Q: What does r²SCAN+rVV10 give for cubic Nb3Sn (100)/cubic YN (100)?
A: The minimum atom–atom distance between film and substrate is 2.03 Å and the dipole-induced potential shift at the interface is 0.98 eV.